Compound & Space group & Method & Bulk elastic modulus [GPa] \\
\hline
LaPt$_2$Si$_2$ & P4/nmm & r²SCAN+rVV10 & 157 \\
Ti$_2$WPt & P4/mmm & DFT (r2SCAN) & 207 \\
Ba2VO4 & P21/c & r²SCAN+U & 69 \\
BaPtSnSi$_2$ & I4mm & hybrid DFT (HSE06) & 88 \\
Sc$_2$SiSe & Cmcm & DFT (r2SCAN) & 93 \\
Ta$_2$NbPd & P4/mmm & DFT (r2SCAN) & 204 \\
Al$_2$SeS & Cm & r²SCAN+D3(BJ) & 24 \\
La$_2$YAg$_6$ & P6/mmm & DFT (r2SCAN) & 62 \\
ReNi$_2$ & Immm & DFT (r2SCAN) & 298 \\
CrZn$_5$ & Cmmm & DFT (r2SCAN) & 93 \\
La$_2$CoSnO$_6$ & C2/m & r²SCAN+U & 151 \\
BaGa & R$\bar{3}$m & r²SCAN+rVV10 & 20 \\
CoCrS$_3$ & P2$_1$/m & DFT (r2SCAN) & 78 \\
Mn$_4$C & Pm$\bar{3}$m & DFT (r2SCAN) & 103 \\
Ca$_3$Al$_2$Ge$_2$ & Immm & DFT (r2SCAN) & 51 \\
Sc$_7$InN$_8$ & Cmmm & DFT-PBEsol & 209 \\
Sr$_6$Sn$_2$NH & Fm$\bar{3}$m & DFT (r2SCAN) & 36 \\
tetragonal CaSi$_2$ & - & DFT (r2SCAN) & 66 \\
NbRuSi & Ima2 & DFT (r2SCAN) & 243 \\
Lu$_6$Cu$_{23}$ & Fm$\bar{3}$m & DFT (r2SCAN) & 118 \\
BaGeF$_6$ & Fm$\bar{3}$m & DFT (r2SCAN) & 46 \\
Cu$_2$NiSn$_3$S$_8$ & R$\bar{3}$m & DFT (r2SCAN) & 82 \\
Li$_2$SiO$_3$ & Cmc2$_1$ & DFT (r2SCAN) & 82 \\
antiperovskite Ti$_3$InC & Pm$\bar{3}$m & DFT (r2SCAN) & 157 \\